First-principles data

Crystal	Functional	Remark	Result
MgS0.1875Se0.75Te0.0625/Zn0.5Cd0.5Se on InP(001)	HSE06 with spin–orbit coupling	-	band offset CBM(Zn₀.₅Cd₀.₅Se) − CBM(MgS₀.₁₈₇₅Se₀.₇₅Te₀.₀₆₂₅) -0.911 eV; band offset VBM(MgS₀.₁₈₇₅Se₀.₇₅Te₀.₀₆₂₅) − VBM(Zn₀.₅Cd₀.₅Se) -0.594 eV; calculated band gap of MgS₀.₁₈₇₅Se₀.₇₅Te₀.₀₆₂₅ 3.256 eV; calculated band gap of Zn₀.₅Cd₀.₅Se 1.751 eV
KTaO3/BaTi0.75Ge0.25O3 on SrTiO3(001)	a dielectric-dependent hybrid with spin–orbit coupling	this method failed a lab check: barrier for electrons	band offset CBM(BaTi₀.₇₅Ge₀.₂₅O₃) − CBM(KTaO₃) 0.133 eV
Si0.15625Ge0.84375/Si0.03125Ge0.96875 on Si0.125Ge0.875(001)	HSE06 with spin–orbit coupling	-	band offset CBM(Si₀.₀₃₁₂₅Ge₀.₉₆₈₇₅) − CBM(Si₀.₁₅₆₂₅Ge₀.₈₄₃₇₅) -0.032 eV; band offset VBM(Si₀.₁₅₆₂₅Ge₀.₈₄₃₇₅) − VBM(Si₀.₀₃₁₂₅Ge₀.₉₆₈₇₅) -0.117 eV; calculated band gap of Si₀.₁₅₆₂₅Ge₀.₈₄₃₇₅ 0.892 eV; calculated band gap of Si₀.₀₃₁₂₅Ge₀.₉₆₈₇₅ 0.743 eV
In₀.₈₁₂₅Ga₀.₁₈₇₅As₀.₈₇₅P₀.₁₂₅–In₀.₆₈₇₅Al₀.₃₁₂₅As₀.₅P₀.₅ heterointerface on InP(001)	HSE06 with spin–orbit coupling	-	band offset CBM(In₀.₆₈₇₅Al₀.₃₁₂₅As₀.₅P₀.₅) − CBM(In₀.₈₁₂₅Ga₀.₁₈₇₅As₀.₈₇₅P₀.₁₂₅) 0.560 eV; band offset VBM(In₀.₈₁₂₅Ga₀.₁₈₇₅As₀.₈₇₅P₀.₁₂₅) − VBM(In₀.₆₈₇₅Al₀.₃₁₂₅As₀.₅P₀.₅) 0.351 eV; calculated band gap of In₀.₈₁₂₅Ga₀.₁₈₇₅As₀.₈₇₅P₀.₁₂₅ 0.542 eV; calculated band gap of In₀.₆₈₇₅Al₀.₃₁₂₅As₀.₅P₀.₅ 1.45 eV
β-Al₀.₅Ga₁.₅O₃–β-AlIn₀.₂₅Ga₀.₇₅O₃ heterointerface on β-Ga₂O₃(−201)	a dielectric-dependent hybrid with spin–orbit coupling	-	band offset CBM(β-AlIn₀.₂₅Ga₀.₇₅O₃) − CBM(β-Al₀.₅Ga₁.₅O₃) 0.313 eV; calculated band gap of β-Al₀.₅Ga₁.₅O₃ 5.409 eV; calculated band gap of β-AlIn₀.₂₅Ga₀.₇₅O₃ 5.746 eV
In₀.₅Al₀.₁₈₇₅Ga₀.₃₁₂₅As–In₀.₂₅Al₀.₇₅As₀.₈₁₂₅Sb₀.₁₈₇₅ heterointerface on InP(001)	HSE06 with spin–orbit coupling	-	band offset CBM(In₀.₂₅Al₀.₇₅As₀.₈₁₂₅Sb₀.₁₈₇₅) − CBM(In₀.₅Al₀.₁₈₇₅Ga₀.₃₁₂₅As) 0.671 eV; band offset VBM(In₀.₅Al₀.₁₈₇₅Ga₀.₃₁₂₅As) − VBM(In₀.₂₅Al₀.₇₅As₀.₈₁₂₅Sb₀.₁₈₇₅) 0.0505 eV; calculated band gap of In₀.₅Al₀.₁₈₇₅Ga₀.₃₁₂₅As 0.931 eV; calculated band gap of In₀.₂₅Al₀.₇₅As₀.₈₁₂₅Sb₀.₁₈₇₅ 1.65 eV
In₀.₂₅Ga₀.₇₅As–In₀.₃₁₂₅Al₀.₆₈₇₅As₀.₅₆₂₅Sb₀.₄₃₇₅ heterointerface on InP(001)	HSE06 with spin–orbit coupling	-	band offset CBM(In₀.₃₁₂₅Al₀.₆₈₇₅As₀.₅₆₂₅Sb₀.₄₃₇₅) − CBM(In₀.₂₅Ga₀.₇₅As) 0.861 eV; band offset VBM(In₀.₂₅Ga₀.₇₅As) − VBM(In₀.₃₁₂₅Al₀.₆₈₇₅As₀.₅₆₂₅Sb₀.₄₃₇₅) -0.0854 eV; calculated band gap of In₀.₂₅Ga₀.₇₅As 0.609 eV; calculated band gap of In₀.₃₁₂₅Al₀.₆₈₇₅As₀.₅₆₂₅Sb₀.₄₃₇₅ 1.38 eV
GaAs/In0.1875Ga0.8125As0.5625P0.4375 on GaAs(001)	HSE06 with spin–orbit coupling	-	band offset CBM(In₀.₁₈₇₅Ga₀.₈₁₂₅As₀.₅₆₂₅P₀.₄₃₇₅) − CBM(GaAs) 0.060 eV; band offset VBM(GaAs) − VBM(In₀.₁₈₇₅Ga₀.₈₁₂₅As₀.₅₆₂₅P₀.₄₃₇₅) 0.158 eV; calculated band gap of GaAs 1.304 eV; calculated band gap of In₀.₁₈₇₅Ga₀.₈₁₂₅As₀.₅₆₂₅P₀.₄₃₇₅ 1.522 eV
Ca₀.₅Pb₀.₅Hf₀.₂₅Sn₀.₇₅O₃–K₀.₅Na₀.₅NbO₃ heterointerface on NdScO₃(001)	a dielectric-dependent hybrid with spin–orbit coupling	this method failed a lab check: barrier for electrons	band offset CBM(K₀.₅Na₀.₅NbO₃) − CBM(Ca₀.₅Pb₀.₅Hf₀.₂₅Sn₀.₇₅O₃) -1.867 eV
In₀.₅₆₂₅Ga₀.₄₃₇₅P–Al₀.₂₅Ga₀.₇₅As₀.₅P₀.₅ heterointerface on GaAs(001)	HSE06 with spin–orbit coupling	-	band offset CBM(Al₀.₂₅Ga₀.₇₅As₀.₅P₀.₅) − CBM(In₀.₅₆₂₅Ga₀.₄₃₇₅P) 0.112 eV; band offset VBM(In₀.₅₆₂₅Ga₀.₄₃₇₅P) − VBM(Al₀.₂₅Ga₀.₇₅As₀.₅P₀.₅) -0.139 eV; calculated band gap of In₀.₅₆₂₅Ga₀.₄₃₇₅P 1.835 eV; calculated band gap of Al₀.₂₅Ga₀.₇₅As₀.₅P₀.₅ 1.807 eV
AlSb–Al₀.₆₂₅Ga₀.₃₇₅Sb heterointerface on GaSb(001)	HSE06 with spin–orbit coupling	-	band offset CBM(Al₀.₆₂₅Ga₀.₃₇₅Sb) − CBM(AlSb) 0.019 eV; band offset VBM(AlSb) − VBM(Al₀.₆₂₅Ga₀.₃₇₅Sb) -0.173 eV; calculated band gap of AlSb 1.456 eV; calculated band gap of Al₀.₆₂₅Ga₀.₃₇₅Sb 1.302 eV
In0.1875Ga0.8125As/GaAs0.8125Sb0.1875 on In0.5Ga0.5P(001)	HSE06 with spin–orbit coupling	-	band offset CBM(GaAs₀.₈₁₂₅Sb₀.₁₈₇₅) − CBM(In₀.₁₈₇₅Ga₀.₈₁₂₅As) 0.180 eV; band offset VBM(In₀.₁₈₇₅Ga₀.₈₁₂₅As) − VBM(GaAs₀.₈₁₂₅Sb₀.₁₈₇₅) -0.226 eV; calculated band gap of In₀.₁₈₇₅Ga₀.₈₁₂₅As 1.030 eV; calculated band gap of GaAs₀.₈₁₂₅Sb₀.₁₈₇₅ 0.984 eV
Ge₀.₉₀₆₂₅Sn₀.₀₉₃₇₅–Si₀.₄₃₇₅Ge₀.₄₃₇₅Sn₀.₁₂₅ heterointerface on Ge(110)	HSE06 with spin–orbit coupling	-	band offset CBM(Si₀.₄₃₇₅Ge₀.₄₃₇₅Sn₀.₁₂₅) − CBM(Ge₀.₉₀₆₂₅Sn₀.₀₉₃₇₅) 0.0365 eV; band offset VBM(Ge₀.₉₀₆₂₅Sn₀.₀₉₃₇₅) − VBM(Si₀.₄₃₇₅Ge₀.₄₃₇₅Sn₀.₁₂₅) 0.344 eV; calculated band gap of Ge₀.₉₀₆₂₅Sn₀.₀₉₃₇₅ 0.364 eV; calculated band gap of Si₀.₄₃₇₅Ge₀.₄₃₇₅Sn₀.₁₂₅ 0.744 eV
MgS₀.₃₁₂₅Te₀.₆₈₇₅–ZnTe heterointerface on ZnTe(001)	HSE06 with spin–orbit coupling	-	band offset CBM(ZnTe) − CBM(MgS₀.₃₁₂₅Te₀.₆₈₇₅) 0.016 eV; band offset VBM(MgS₀.₃₁₂₅Te₀.₆₈₇₅) − VBM(ZnTe) -0.715 eV; calculated band gap of MgS₀.₃₁₂₅Te₀.₆₈₇₅ 2.688 eV; calculated band gap of ZnTe 1.989 eV
Hg₀.₃₁₂₅Zn₀.₃₇₅Cd₀.₃₁₂₅Se–MgSe heterointerface on InP(001)	HSE06 with spin–orbit coupling	-	band offset CBM(MgSe) − CBM(Hg₀.₃₁₂₅Zn₀.₃₇₅Cd₀.₃₁₂₅Se) 1.435 eV; band offset VBM(Hg₀.₃₁₂₅Zn₀.₃₇₅Cd₀.₃₁₂₅Se) − VBM(MgSe) 1.066 eV; calculated band gap of Hg₀.₃₁₂₅Zn₀.₃₇₅Cd₀.₃₁₂₅Se 1.023 eV; calculated band gap of MgSe 3.524 eV
Al₀.₄₃₇₅Ga₀.₅₆₂₅Sb–InAs heterointerface on InAs₀.₇₅Sb₀.₂₅(001)	HSE06 with spin–orbit coupling	-	band offset CBM(InAs) − CBM(Al₀.₄₃₇₅Ga₀.₅₆₂₅Sb) -1.212 eV; band offset VBM(Al₀.₄₃₇₅Ga₀.₅₆₂₅Sb) − VBM(InAs) 0.325 eV; calculated band gap of Al₀.₄₃₇₅Ga₀.₅₆₂₅Sb 1.011 eV; calculated band gap of InAs 0.124 eV